Calculated properties

C8 Si5 W3 (No. 156); SCAN (remark: doubtful: it includes the strain energy of another functional's geometry); ΔH_f 0.17 eV/atom